First-principles data

Task: estimate the r2SCAN meta-GGA result for AcBiTe (No. 139).
Answer: energy to give off solid Te 1.68 eV per atom